Simulation summary

Calculations on F on O's site in CaO2 (C2/c) (in equilibrium with the phases into which the crystal would decompose) with r2SCAN with HSE06 band edges yield a formation energy with Fermi level in mid gap of 0.22 eV.
Calculations on a C_As center in HgGa₄As₄Se (R3m, No. 160) (Wyckoff 3a (0, 0, 0.85), at the chemical potential limit that most favors the defect) with r2SCAN+rVV10 with HSE06 band edges yield a formation energy with Fermi level in mid gap of 2.53 eV.